DFT results

Crystal	Space group	System	Functional	Result
Mg3 Mo1 O6	R3	-	HSE06+BSE	binding energy of the lowest zero-momentum exciton 1.500 eV; lowest optically allowed excitonic transition energy 2.898 eV
Ca2 Hf1 Sb4 Zr1	P2/m	Bi replacing Sb (next to 3 Ca, 1 Hf and 2 Zr), 1 in 16	r2SCAN meta-GGA	substitution energy E_sub 0.55 eV
Al3 As2 In1 P2	R3m	at 4 GPa	DD-PBE0	theoretical direct gap Eg,dir 2.620 eV
Au8 Ca1 La2	C2/m	-	r2SCAN meta-GGA	average volume of calcium atoms by Bader partitioning 14.8 Å^3; average volume of lanthanum atoms by Bader partitioning 19.7 Å^3; average volume of gold atoms by Bader partitioning 24.4 Å^3
ZnAl2VO6	C2/c	-	r²SCAN+U	conduction-band density-of-states effective mass 4.9 mₑ; Nc at 300 K 2.7e+20 cm⁻³; ΔE to next CB (same spin) 0.08 eV; separation between the spin-up and spin-down conduction band minima 0.77 eV; valence-band hole effective mass 5.6 mₑ; hole DOS mass mdh 6.1 mₑ
SrGeF	R-3m	-	r2SCAN meta-GGA	energy offset between the first and second valence bands 0.45 eV
ThSiS	I4/mmm	-	HSE06+SOC	σ/τ (undoped, 300 K) 220 ×10¹⁸ per Ω m s; σ/τ (undoped, 600 K) 220 ×10¹⁸ per Ω m s; σ/τ (undoped, 900 K) 250 ×10¹⁸ per Ω m s
B1 C1 Co2 Pt2 Y4	I4/mmm	-	PET-OMat-S (machine-learned potential)	volume 18.2 Å³/atom